DFT results

At the r2SCAN level, Sc2NiSi3 (space group Fmmm) shows an average formation energy E_f for a vacancy set of 1.90 eV.